{"formula": "Tm₂TiO₅", "sg": "Pnma", "xc": "r2SCAN", "remark": "4f moments left out", "total magnetic moment [μB/formula unit]": 0.00}
{"formula": "Li₂CrTi₉N₁₂", "sg": "Cmmm", "xc": "r2SCAN", "total magnetic moment [μB/formula unit]": 0.00}
{"formula": "Ra3AsI3", "sg": "I4132", "xc": "r2SCAN+rVV10", "total magnetic moment [μB/formula unit]": 0.00}
{"formula": "Al3NTe3", "sg": "P4/m", "xc": "r2SCAN+rVV10", "total magnetic moment [μB/formula unit]": 0.00}
{"formula": "Ba₂₄Pt₃Ti₂₀SiO₇₂", "sg": "P3m1", "xc": "r2SCAN", "total magnetic moment [μB/formula unit]": 0.00}
{"formula": "Cs₂Li₂As", "sg": "I4/mmm", "xc": "rev-vdW-DF2", "total magnetic moment [μB/formula unit]": 0.00}
{"formula": "Ba₈Sr₇RuO₂(O₂)₁₅", "sg": "P1", "xc": "r2SCAN", "remark": "the magnetic order is undecided", "total magnetic moment [μB/formula unit]": 2.00}
{"formula": "BaEu₂VO₅", "sg": "Immm", "xc": "r2SCAN+U", "total magnetic moment [μB/formula unit]": 15.00}
{"formula": "Co₂Ga₂Ge", "sg": "P-4c2", "xc": "PBE", "total magnetic moment [μB/formula unit]": 0.00}
{"formula": "RbNaZnTe2", "sg": "C2/m", "xc": "r2SCAN+rVV10", "total magnetic moment [μB/formula unit]": 0.00}
{"formula": "NaBiGeS₄", "sg": "P4/nnc", "xc": "r2SCAN+rVV10", "total magnetic moment [μB/formula unit]": 0.00}
{"formula": "Sr2NiGe3", "sg": "Fmmm", "xc": "r2SCAN", "total magnetic moment [μB/formula unit]": 0.00}
{"formula": "CaCoO₂", "sg": "P6₃mc", "xc": "r2SCAN+U", "total magnetic moment [μB/formula unit]": 0.00}
{"formula": "Ag₂FeNi₃O₈", "sg": "R-3m", "xc": "PBE+U", "remark": "another spin order may be lower", "total magnetic moment [μB/formula unit]": 6.00}
{"formula": "YbZr₃Ag₂", "sg": "P4/mmm", "xc": "PBE", "total magnetic moment [μB/formula unit]": 0.00}
{"formula": "AgSbO₃", "sg": "R-3c", "xc": "r2SCAN", "total magnetic moment [μB/formula unit]": 0.00}
{"formula": "Y₂CoAg", "sg": "P4/mmm", "xc": "optB88-vdW", "total magnetic moment [μB/formula unit]": 0.45}
{"formula": "Sc2S2BrCl", "sg": "Pmm2", "xc": "rev-vdW-DF2", "total magnetic moment [μB/formula unit]": 0.00}
{"formula": "EuIr2BeSi", "sg": "I4mm", "xc": "PBE", "total magnetic moment [μB/formula unit]": 7.0}
{"formula": "NiAs-type MnSb", "xc": "r2SCAN", "total magnetic moment [μB/formula unit]": 3.52}
{"formula": "SnV₂Br₆", "sg": "C2/m", "xc": "r2SCAN+rVV10", "total magnetic moment [μB/formula unit]": 0.00}
{"formula": "KScO2", "sg": "R-3m", "xc": "r2SCAN", "total magnetic moment [μB/formula unit]": 0.00}
{"formula": "La₄Mn₂P₂O₅", "sg": "R-3m", "xc": "PBE", "total magnetic moment [μB/formula unit]": 0.00}
{"formula": "YAgO2", "sg": "R-3m", "xc": "r2SCAN", "total magnetic moment [μB/formula unit]": 0.00}